Ru4RhAl5 (P4/mmm, no. 123)
functional: r2SCAN
permittivity at 633 nm (ε1): -2.7
permittivity at 633 nm (ε2): 5.5

Sc3In3TiS8 (R-3m)
functional: r2SCAN
permittivity at 633 nm (ε1): 8.6
permittivity at 633 nm (ε2): 6.7

MgAg8Sn2 (Immm, no. 71)
functional: r2SCAN
permittivity at 633 nm (ε1): -19
permittivity at 633 nm (ε2): 10

Ba2Ag3BiSb4 (P-4m2, no. 115)
functional: r2SCAN+rVV10
permittivity at 633 nm (ε1): 7.1
permittivity at 633 nm (ε2): 19

Ni21InB20 (Pm-3m, no. 221)
functional: r2SCAN
permittivity at 633 nm (ε1): -0.23
permittivity at 633 nm (ε2): 14

La5Rh2Au5 (C2/m, no. 12)
functional: r2SCAN
permittivity at 633 nm (ε1): -0.75
permittivity at 633 nm (ε2): 16

Ta3Se4 (P6_3/m, no. 176)
functional: r2SCAN
permittivity at 633 nm (ε1): 12
permittivity at 633 nm (ε2): 13

SrNi4As3 (P4/mmm, no. 123)
functional: r2SCAN
permittivity at 633 nm (ε1): -6.9
permittivity at 633 nm (ε2): 9.8

Ba3RhCu (P2_1/m, no. 11)
functional: r2SCAN
permittivity at 633 nm (ε1): 0.99
permittivity at 633 nm (ε2): 15

HoPt2Si (Pnma)
functional: r2SCAN
permittivity at 633 nm (ε1): 6.8
permittivity at 633 nm (ε2): 21

Ca2Pt5InAl2 (P4/mbm, no. 127)
functional: r2SCAN
permittivity at 633 nm (ε1): -12
permittivity at 633 nm (ε2): 16

La2Ir4CuP3 (P-4m2)
functional: r2SCAN
permittivity at 633 nm (ε1): 8.6
permittivity at 633 nm (ε2): 21

Ti2Si3 (Fmmm, no. 69)
functional: r2SCAN
permittivity at 633 nm (ε1): 3.3
permittivity at 633 nm (ε2): 20

Y6NS5 (C2/m, no. 12)
functional: r2SCAN
permittivity at 633 nm (ε1): -5.8
permittivity at 633 nm (ε2): 3.2

GdMgNi4 (F-43m, no. 216)
functional: r2SCAN
permittivity at 633 nm (ε1): -9.6
permittivity at 633 nm (ε2): 17

GdCoC (P4_2/mmc, no. 131)
functional: r2SCAN
permittivity at 633 nm (ε1): 3.6
permittivity at 633 nm (ε2): 18

LuCuSi (P6_3/mmc, no. 194)
functional: r2SCAN
permittivity at 633 nm (ε1): -10
permittivity at 633 nm (ε2): 21

Mg2Ni2Ge (Immm)
functional: r2SCAN
permittivity at 633 nm (ε1): -3.8
permittivity at 633 nm (ε2): 12

CeAuSb (P63/mmc)
functional: r2SCAN+rVV10
permittivity at 633 nm (ε1): 11
permittivity at 633 nm (ε2): 20

W5Ir6Pt (Immm)
functional: r2SCAN
permittivity at 633 nm (ε1): -0.38
permittivity at 633 nm (ε2): 38

Pd4PtAg3 (C2/m, no. 12)
functional: r2SCAN
permittivity at 633 nm (ε1): -11
permittivity at 633 nm (ε2): 17

TiV2Co (Immm, no. 71)
functional: r2SCAN
permittivity at 633 nm (ε1): 1.7
permittivity at 633 nm (ε2): 31

Ca3Ga2Sn4 (C2/m)
functional: r2SCAN
permittivity at 633 nm (ε1): 12
permittivity at 633 nm (ε2): 19

La2ScPd4Al3 (P-4m2, no. 115)
functional: r2SCAN
permittivity at 633 nm (ε1): -6.2
permittivity at 633 nm (ε2): 13

Th3Ni4Si4 (Immm, no. 71)
functional: r2SCAN
permittivity at 633 nm (ε1): 4.7
permittivity at 633 nm (ε2): 17

VIr2Zn (P4/mmm)
functional: r2SCAN
permittivity at 633 nm (ε1): -4.2
permittivity at 633 nm (ε2): 28

Ca4Tl3Sn (P4/mmm, no. 123)
functional: r2SCAN
permittivity at 633 nm (ε1): -11
permittivity at 633 nm (ε2): 6.3

ErPt4In (F-43m, no. 216)
functional: r2SCAN
permittivity at 633 nm (ε1): 8.5
permittivity at 633 nm (ε2): 25

Y2RhSi2 (P4/mbm, no. 127)
functional: r2SCAN
permittivity at 633 nm (ε1): 9.5
permittivity at 633 nm (ε2): 15

Zr3Co3Ga (Cmcm, no. 63)
functional: r2SCAN
permittivity at 633 nm (ε1): 1.5
permittivity at 633 nm (ε2): 25

La2MgRh4Ga3 (P-4m2, no. 115)
functional: r2SCAN
permittivity at 633 nm (ε1): 1.3
permittivity at 633 nm (ε2): 20

MgHf2Pd3 (P4/mmm, no. 123)
functional: r2SCAN
permittivity at 633 nm (ε1): -7.3
permittivity at 633 nm (ε2): 8.5